DFT results

WC gives beta-GeTe a volume of the unit cell of 210.2 Å³ and a number of formula units Z of 4.
r2SCAN+rVV10 predicts that AgF₁₂Sb₂ [P1̄, triclinic] has a volume of the unit cell of 205.1 Å³ and a number of formula units Z of 1.
r2SCAN predicts that Au₂CaO₁₆S₄ [C2/m, monoclinic] has a unit cell volume of 659.6 Å³ and a number of formula units Z of 2.
r2SCAN predicts that intermetallic TcRu₂ [Cmcm, orthorhombic] has a cell volume of 164.4 Å³, a number of formula units Z of 4 and a volume per atom of 13.70 Å³.
r2SCAN gives ordered TiMnFeGe₀.₅Si₀.₅ [P4̄m2, tetragonal] a unit cell volume of 106.2 Å³ and a number of atoms in the cell of 8.
SCAN gives intermetallic Ca₃Y [Pm3̄m, cubic] a volume of the unit cell of 159.6 Å³ and a number of atoms in the cell of 4.
r2SCAN predicts that lanthanum gallium hydride (LaGa₂H₂) [P3̄m1, trigonal] has a cell volume (5 atoms) of 72.75 Å³ and a volume per atom of 14.55 Å³.
r2SCAN+U predicts that GeIn₂NiO₆ [Pc, monoclinic] has a unit-cell volume (Z = 4) of 429.6 Å³ and a volume per atom of 10.74 Å³.
r2SCAN predicts that BiBrCa₄STe [I4̄m2, tetragonal] has a conventional cell volume (16 atoms) of 477.1 Å³.
r2SCAN predicts that intermetallic Zr₂RhCu [Fm3̄m, cubic] has a volume of the unit cell (16 atoms) of 280.6 Å³.
PBE predicts that ordered In₀.₆Al₀.₄As [Imm2, orthorhombic] has a volume of the conventional unit cell of 539.5 Å³ and a number of atoms in the cell of 20.
r2SCAN gives intermetallic BaPd₂Pb₂ [I4/mmm, tetragonal] a volume of the conventional unit cell of 271.8 Å³ and a number of formula units Z of 2.
PET-OMat-S (machine-learned potential) gives GeO₈SiSr₄ [F222, orthorhombic] a unit cell volume of 901.0 Å³ and a number of formula units Z of 4.
r2SCAN gives La8Ga2Sn [C2/m] a unit cell volume (Z = 2) of 685.5 Å³.
r2SCAN+rVV10 predicts that cesium gallium telluride (CsGaTe₂) [C2/c, monoclinic] has a cell volume V (Z = 4) of 634.2 Å³.
r2SCAN predicts that Ag₂CdGeSSe₃ [Amm2, orthorhombic] has a unit cell volume (Z = 4) of 816.4 Å³.
LDA gives intermetallic IrRu [P3̄m1, trigonal] a volume of the unit cell of 108.2 Å³ and a number of formula units Z of 4.
r2SCAN predicts that calcium tin oxide (Ca₄SnO₅) [Pmm2, orthorhombic] has a unit-cell volume (80 atoms) of 1206 Å³.
PBEsol gives indium niobium vanadium oxide (In₂NbVO₈) [Amm2, orthorhombic] a cell volume (Z = 2) of 339.7 Å³.
r2SCAN predicts that F₆RbSb [Fm3̄m, cubic] has a volume of the unit cell of 816.3 Å³ and a number of formula units Z of 4.
rev-vdW-DF2 gives intermetallic HfNi₄ [I4/m, tetragonal] a unit cell volume (Z = 2) of 123.9 Å³.
PBEsol predicts that C₄MoSi₂Zr [P3m1, trigonal] has a volume of the conventional unit cell (Z = 2) of 196.1 Å³.
r2SCAN gives molybdenum cobalt phosphide (MoCoP) [P6̄2m, hexagonal] a unit-cell volume of 107.7 Å³, a number of atoms in the cell of 9 and a volume per atom of 11.97 Å³.
r2SCAN gives palladium copper germanide (Pd₂Cu₆Ge) [C2/m, monoclinic] a unit cell volume of 234.0 Å³ and a number of formula units Z of 2.
r2SCAN predicts that potassium telluride (K₂Te) [Fm3̄m, cubic] has a volume of the unit cell of 547.8 Å³ and a number of atoms in the cell of 12.
GFN1-xTB (tight binding) predicts that NbS₅TeW₂ [Cm, monoclinic] has a cell volume V (18 atoms) of 309.8 Å³.
PBEsol+D3 gives CsN₂Sb [Fd3̄m, cubic] a cell volume V of 688.5 Å³ and a number of formula units Z of 8.
r2SCAN+D3(BJ)-ATM+SOC predicts that intermetallic Zr₃PdZn₂ [P4mm, tetragonal] has a unit cell volume of 110.5 Å³ and a number of formula units Z of 1.
PBE predicts that intermetallic Sc₈Rh [P6̄2m, hexagonal] has a cell volume of 206.5 Å³ and a number of formula units Z of 1.
PBE gives beta-Li₃O₄P a cell volume V of 158.8 Å³ and a number of formula units Z of 2.
PBE gives manganese sulfide (MnS) [P6₃/mmc, hexagonal] a volume of the unit cell of 64.56 Å³, a number of atoms in the cell of 4 and a volume per atom of 16.14 Å³.
r2SCAN gives tungsten germanide (W₂Ge₃) [C2/m, monoclinic] a unit cell volume (20 atoms) of 340.7 Å³.